First-principles data

compound	symmetry	method	remark	result
Hf4GaGeC2	P-6m2	r2SCAN	-	elastic constant C$_{11}$ 304 GPa; elastic constant C$_{12}$ 80.7 GPa; elastic constant C$_{13}$ 91.3 GPa; elastic constant C$_{33}$ 283 GPa; elastic constant C$_{44}$ 113 GPa
α-ZnP$_2$O$_6$	C2/c	r2SCAN	-	elastic constant C$_{44}$ 54.8 GPa; elastic constant C$_{55}$ 48.8 GPa; elastic constant C$_{66}$ 34.1 GPa; elastic constant C$_{15}$ 13.1 GPa; elastic constant C$_{25}$ 1.1 GPa; elastic constant C$_{35}$ -30.7 GPa
YBi$_2$O$_4$F	P4/mmm	r2SCAN	elastically unstable	elastic constant C$_{11}$ 191 GPa; elastic constant C$_{12}$ 98.3 GPa; elastic constant C$_{13}$ 36.2 GPa; elastic constant C$_{33}$ 151 GPa; elastic constant C$_{44}$ -42.4 GPa; elastic constant C$_{66}$ 90.9 GPa
ZrTa2C2	Immm	r2SCAN	-	elastic constant C$_{44}$ 89.1 GPa; elastic constant C$_{55}$ 171 GPa; elastic constant C$_{66}$ 138 GPa